According to DFT-PBEsol, hexagonal Zn$_3$Ta in P$\bar{6}$m2, #187 (on the lattice of TaAu3) has a calculated band gap of 0.00 eV.

At the HISS+SOC level, rhombohedral GaAuSeTe in R3m, #160 shows a calculated band gap of 0.00 eV.

According to r2SCAN+rVV10, tetragonal Ag$_3$AsSe$_4$ in I$\bar{4}$2m, #121 has a calculated band gap of 0.00 eV.

According to hybrid DFT (HSE06), the (110) surface of K2OsBr6 in C2/m (5.9 Å film) has a calculated band gap of 1.51 eV.